First-principles data

r2SCAN+D3(BJ)-ATM predicts that Sr2ScSbO6 in R-3 has a volume of the unit cell (hexagonal axes, Z = 3) of 388.4 Å³. PBE predicts that LaRhH3 in Pm-3m has a unit cell volume of 54.85 Å³ and a number of formula units Z of 1. r2SCAN+rVV10 predicts that palladium monocarbide in Cmcm has a unit-cell volume (Z = 4) of 95.36 Å³. r2SCAN+rVV10 gives PbSnTe2 in R-3m a unit-cell volume (hexagonal axes) of 790.4 Å³ and a number of formula units Z of 6. r2SCAN gives NbWCr2 in Fm-3m a unit cell volume of 225.5 Å³ and a number of atoms in the cell of 16. r2SCAN gives AuInS4 in C2/m a unit cell volume (Z = 2) of 257.0 Å³. r2SCAN gives La6Rh3Ag in P21/m a cell volume V of 600.8 Å³ and a number of formula units Z of 2. vdW-DF-cx gives InSbO3 in R-3 a volume of the conventional unit cell (hexagonal axes) of 522.6 Å³, a number of atoms in the cell of 30 and a volume per atom of 17.42 Å³.